NiPt5Ag2 (I4/mmm) / DFT-r2SCAN / log moment slope with log volume 0.86 / hydrostatic bulk modulus 200 GPa
YCo12B6 (R-3m) / DFT-r2SCAN / bulk modulus 214 GPa
Mg23Ga6 (Fm-3m) / DFT-r2SCAN / interband ε2 (0.5 eV) 102 / interband ε2 (0.75 eV) 81 / interband ε2 (1 eV) 61 / interband ε2 (1.25 eV) 49 / interband ε2 (1.5 eV) 39 / interband ε2 (2 eV) 23
AgHI2 (Pccm) / r2SCAN shifted to the HSE06 gap + SOC / onset of direct absorption at 1 per μm 3.56 eV / calculated onset above band gap 0.19 eV / onset of direct absorption at 10 per μm 4.25 eV / direct absorption at 589 nm 0.00 per μm / efficiency of an ideal solar cell 0.5 μm thick by direct absorption 1.3 %